First-principles data

Q: What does DFT (r2SCAN) give for SrGeWO6 (P312)?
A: The vibrational entropy (50 K) is 18.9 J/(mol K), the vibrational entropy (100 K) is 53.1 J/(mol K), the vibrational entropy (200 K) is 122.4 J/(mol K), the vibrational entropy (298 K) is 181.8 J/(mol K), the vibrational entropy (600 K) is 314.1 J/(mol K) and the vibrational entropy (1000 K) is 423.0 J/(mol K).

Task: estimate the DFT (r2SCAN) result for Sr2YTaO6 (P21/c).
Answer: vibrational entropy (50 K) 18 J/(mol K), vibrational entropy (100 K) 66 J/(mol K), vibrational entropy (200 K) 161 J/(mol K), vibrational entropy (298 K) 236 J/(mol K), vibrational entropy (600 K) 391 J/(mol K) and vibrational entropy (1000 K) 514 J/(mol K)